When BeNa2F4 (I-42m) is calculated with PBEsol+D3(BJ), the harmonic average of the effective mass of holes over crystal directions is 4.146 mₑ.